We ran r2SCAN meta-GGA on Ga2GeSe4 (Cccm) and found that its quadrupole coupling size (Ge) is 9.36 MHz and its highest NQR line (Ge) is 1.51 MHz.
When trigonal LiZnCrF6 (#163) is calculated with r2SCAN+U, the energy above hull is 0.0 meV/atom and the density is 4.19 g/cm³.
We ran r2SCAN meta-GGA on trigonal CdHfTeO6 (#163) and found that its field gradient Vzz (Cd) is 0.78 ×10²¹ V/m², its field gradient's asymmetry (Cd) is 0.00, its field gradient Vzz (Hf) is 23.7 ×10²¹ V/m², its field gradient's asymmetry (Hf) is 0.00, its quadrupole coupling size (Hf) is 1932 MHz and its highest NQR line (Hf) is 414 MHz.
When tetragonal CuAuGaAlTe4 (#82) (temperature: 900, bands: hse06, carriers: holes, doping: 19) is calculated with AMSET without the carriers' screening of phonons (r2SCAN's bands fitted to HSE06's, with spin-orbit coupling), the Seebeck coefficient with 10¹⁹ holes per cm³ at 900 K by AMSET is 415 μV/K, the peak power factor with holes at 900 K by AMSET is 27.3 μW/(cm K²), the peak power factor with holes at 900 K by AMSET along the best axis is 27.4 μW/(cm K²), the ratio of the best axis's peak power factor with holes at 900 K by AMSET to the worst axis's at that doping is 1.0 and the peak figure of merit with holes at 900 K for an assumed lattice is 1.25.
When monoclinic Sc4In5Al2 (#10) is calculated with r2SCAN meta-GGA, the states at the Fermi level is 0.45 per eV per atom.
We ran r2SCAN meta-GGA on trigonal RbNaOsF6 (#149) and found that its sizes of spin moments (with spin-orbit coupling, Os) is 0.94 μB and its net spin moment (with spin-orbit coupling) is 1.88 μB per formula unit.
We ran r2SCAN with HSE06 band edges on a Tm_Sr center in tetragonal SrCu2O2 (#141) (defect formation energy minimized over growth conditions) and found that its formation energy with Fermi level at valence band top (charge +1) is 0.11 eV and its formation energy with Fermi level at valence band top (charge -1) is 6.20 eV.
We ran r2SCAN+rVV10 on triclinic C14H18O10S2 (#2) and found that its formation energy is -0.52 eV per atom.
We ran r2SCAN+rVV10 on Ge3TaSb23Se43 (P3) (no spin) and found that its formation energy is -0.23 eV per atom.
We ran HSE06 hybrid DFT on a Bi_W center (15-fold site) in monoclinic pentatungsten trisilicide (#15) (sublattice concentration 1/20) and found that its density of states within about 0.4 eV of the Fermi level is 0.421 states/eV per atom.
When triclinic bismuth niobate (#2) is calculated with r2SCAN meta-GGA, the electrons per atom (filled shells, O 2p) is 4.9 and the band centre from the valence band top (filled shells, O 2p) is -2.67 eV.
We ran r2SCAN+rVV10 with HSE06 band edges on PtSSe/MgPSe3 bilayer (remark: this method failed a lab check: barrier for holes) and found that its hole barrier from the lower sheet into the upper is -0.632 eV.
When the Mo(110)/CdCl2(0001) interface, fit 2 is calculated with r2SCAN+rVV10 (remark: this method failed a lab check: work of separation), the work of separation is 0.840 J/m².
When orthorhombic LaAu4Ge2 (#65) is calculated with r2SCAN meta-GGA, the absorption of a small sphere in water (400 to 700 nm) is 18 μm²/μm³ and the absorption of a small sphere in water (700 to 1350 nm) is 5.6 μm²/μm³.
When rhombohedral CdTcF6 (#148) is calculated with r2SCAN meta-GGA, the hole mass (in the ab plane) is 11 m_e and the hole mass (along c) is 6.6 m_e.
We ran r2SCAN meta-GGA on a (11-20)-oriented rhombohedral Ac2MgGeO6 surface (#148) and found that its surface energy is 1.35 J/m².